InScO<sub>3</sub> (P6<sub>3</sub>/mmc) was studied in DFT-HSE06, where its calculated E<sub>gap</sub> equals 3.94 eV.

Within AM05, CuK<sub>2</sub>C<sub>2</sub>O<sub>6</sub> (Fdd2) (P = 9 GPa) is found to have a calculated E<sub>gap</sub> of 0.62 eV.

NbU<sub>3</sub>Rb<sub>2</sub>O<sub>12</sub> (C2/m) was studied in DFT-HSE06, where its calculated E<sub>gap</sub> equals 2.84 eV.

Within DFT-HSE06, RbNaAl<sub>2</sub>C<sub>4</sub>N<sub>8</sub> (P2<sub>1</sub>2<sub>1</sub>2) is found to have a calculated E<sub>gap</sub> of 4.54 eV.

KNiC<sub>2</sub>O<sub>6</sub> (R-3) was studied in DFT-HSE06, where its calculated E<sub>gap</sub> equals 0.00 eV.

Within DFT-HSE06, LiO2Rb5Te (#123) is found to have a calculated E<sub>gap</sub> of 1.95 eV.

Ca<sub>2</sub>Ba<sub>2</sub>Sb<sub>2</sub>O (I4/mmm) was studied in DFT-HSE06, where its calculated E<sub>gap</sub> equals 0.95 eV.

Within DFT-HSE06, Mn<sub>2</sub>Pu (Fd-3m) is found to have a calculated E<sub>gap</sub> of 0.00 eV.

Au<sub>5</sub>Y (P6/mmm) was studied in DFT-HSE06, where its calculated E<sub>gap</sub> equals 0.00 eV.

RhLi<sub>2</sub>Na<sub>2</sub>O<sub>4</sub> (C2/m) was studied in DFT-r2SCAN, where its calculated E<sub>gap</sub> equals 0.08 eV.

CdMg<sub>2</sub>Rb<sub>3</sub>F<sub>9</sub> (P-3m1) was studied in DFT-r2SCAN, where its calculated E<sub>gap</sub> equals 6.34 eV.

CuInGa4Se8 (P-42m) was studied in DFT-HSE06, where its calculated E<sub>gap</sub> equals 1.40 eV.